DFT results

Q: What does HSE06 + SOC give for mobile electrons in Dion–Jacobson layered perovskite CsBa₂Nb₃O₁₀?
A: The largest ratio of power factor to scattering time at room temperature is 3.8 ×10¹⁰ W/(m K² s), the largest ratio of power factor to scattering time at 600 K is 7.3 ×10¹⁰ W/(m K² s) and the largest ratio of power factor to scattering time at 900 K is 11 ×10¹⁰ W/(m K² s).

Task: estimate the r²SCAN+rVV10 result for Sr₂CuO₂I₂ [I4/mmm].
Answer: computed band gap of the monolayer 0.55 eV, computed minimum direct band gap of the monolayer 0.85 eV and computed monolayer bandgap with SOC 0.55 eV

Q: What does DFT-r2SCAN give for ScMo2O7F [P2/c]?
A: The hole effective mass along a is 0.93 mₑ and the m_h* (∥ c) is 3.3 mₑ.

Task: estimate the DFT-HSE06 result for NaH₂ICl₈ [C2/m].
Answer: computed smallest valence-to-conduction band separation at the same k-point 3.25 eV, computed energy gap including spin-orbit interaction 2.89 eV and computed direct band gap with SOC 2.96 eV

Task: estimate the PBEsol+DMFT result for trirutile Ta₂VO₆ (biaxial ε_∥ = +3%, (001) plane) (remark: not the ground state).
Answer: max. long-lived d moment (PM state) 2.888 μB and maximum equal-time d-shell moment 2.987 μB

Q: What does DFT-r2SCAN give for NbNi₁₂Si₃ [P4/mmm]?
A: The Nb 4d partial density of states at the Fermi level per eV per Nb atom is 0.14, the Ni 3d partial density of states at the Fermi level per eV per Ni atom is 0.22 and the Si 3p partial density of states at the Fermi level per eV per Si atom is 0.18.

Task: estimate the HSE06 + SOC result for the junction between Si and Si₁₋ₓGeₓ (x = 0.53125), (001) orientation, at the in-plane lattice constant of Si₀.₇₅Ge₀.₂₅.
Answer: barrier height for electrons going from Si to Si₀.₄₆₈₇₅Ge₀.₅₃₁₂₅ 0.344 eV, barrier height for holes going from Si to Si₀.₄₆₈₇₅Ge₀.₅₃₁₂₅ -0.426 eV, computed E_g(Si) 0.961 eV and computed E_g(Si₀.₄₆₈₇₅Ge₀.₅₃₁₂₅) 0.879 eV

Q: What does DFT-HSE06 give for F on Te's site in MgZnTe2 [P-4m2]?
A: The E(−/+) - E_VBM is 1.88 eV and the E_CBM - E(−/+) is 0.66 eV.

Q: What does r²SCAN+D3 give for a-Si₂₀Se₆₁.₆Te₁₈.₄ (remark: a learned potential made the glass)?
A: The ΔE_f is -0.201 eV per atom.

Q: What does HSE06 + SOC give for In0.25Al0.3125Ga0.4375N/In0.25Al0.75N on ZnO(0001) (remark: this method failed a lab check: barrier for holes)?
A: The barrier height for holes going from In₀.₂₅Al₀.₃₁₂₅Ga₀.₄₃₇₅N to In₀.₂₅Al₀.₇₅N is 0.234 eV.

Q: What does HSE06, on the structure from r²SCAN+U, of the electrons alone, at long wavelengths give for TiTa₂O₆ [P4₂/mnm]?
A: The real part of the refractive index is 2.875 and the Δn is 0.767.

Task: estimate the DFT-r2SCAN result for Cs₃RbRe₂O₈ [C2/m].
Answer: m_e* (DOS) 9.3 mₑ, effective density of states for electrons at room temperature 7.1e+20 cm⁻³, energy separation to the next conduction band of the same spin 0.07 eV, hole effective mass 17 mₑ, hole density-of-states effective mass 17 mₑ and N_v at room temperature 1.8e+21 cm⁻³

Task: estimate the r²SCAN+rVV10 result for VTe4 [P4/nbm].
Answer: bulk modulus B_0 37 GPa

Task: estimate the DFT-r2SCAN result for CaFeCuC [P4/nmm].
Answer: net magnetic moment μ 0.00 μB/atom

Task: estimate the DFT-r2SCAN result for Ba₅AuZn₄ [P4/mmm].
Answer: Fermi-level density of states 0.87 per eV per atom

Task: estimate the DFT-HSE06 result for Cu₂BeSiS₄ [I4̄].
Answer: net magnetic moment μ 0.00 μB/atom

Task: estimate the DFT-r2SCAN result for BaCa₄Mg [P4/mmm].
Answer: fractional change in magnetic moment per fractional change in volume -0.48 and incompressibility K 16.7 GPa

Task: estimate the DFT-HSE06 result for interstitial Se in MgHg3Se4 [P-43m] (remark: further charges may be stable).
Answer: E(2+/4+) - E_VBM 0.13 eV, E_CBM - E(2+/4+) 0.64 eV, E(0/2+) - E_VBM 0.36 eV and E_CBM - E(0/2+) 0.40 eV

Q: What does DFT-PBEsol give for Nb₅Cu [P4/mmm]?
A: The DOS within ~0.2 eV of E_F is 1.001 states/eV per atom, the ħω_p (directional average) is 5.970 eV, the in-plane Drude plasma frequency is 6.402 eV, the bare c-axis plasma frequency ω_p,c is 4.994 eV, the mean ρ_0 × λ over crystal directions is 7.112 10⁻¹⁶ Ω m² and the in-plane ρλ product is 6.067 10⁻¹⁶ Ω m².

Task: estimate the r²SCAN+rVV10 result for Na₂CdGeS₄ [I4̄].
Answer: Ge–S nearest-neighbor distance 2.22 Å, Cd–S nearest-neighbor distance 2.52 Å and Na–S nearest-neighbor distance 2.68 Å

Task: estimate the DFT-r2SCAN result for LiNbOsAl [F4̄3m].
Answer: Nb 4d partial density of states at the Fermi level per eV per Nb atom 1.08, Os 5d partial density of states at the Fermi level per eV per Os atom 0.72 and Al 3p partial density of states at the Fermi level per eV per Al atom 0.67

Task: estimate the r²SCAN+rVV10 result for RbBiSiTe₄ [P2₁/m].
Answer: Rb 4p electron count per atom (filled states) 6.0, normalized first moment of the occupied Rb 4p projected density of states about the VBM -11.44 eV, Bi 6s electron count per atom (filled states) 2.0, normalized first moment of the occupied Bi 6s projected density of states about the VBM -10.77 eV, Bi 6p electron count per atom (filled states) 2.5 and Si 3p electron count per atom (filled states) 2.5

Q: What does DFT-r2SCAN give for UTiO₅ [C2/c]?
A: The O 2p electron count per atom (filled states) is 4.6 and the normalized first moment of the occupied O 2p projected density of states about the VBM is -2.30 eV.

Task: estimate the r²SCAN+U result for TiTaO4 [P21/c].
Answer: single-crystal elastic constant C11 334 GPa, single-crystal elastic constant C12 187 GPa, single-crystal elastic constant C13 148 GPa, single-crystal elastic constant C22 303 GPa, single-crystal elastic constant C23 178 GPa and single-crystal elastic constant C33 371 GPa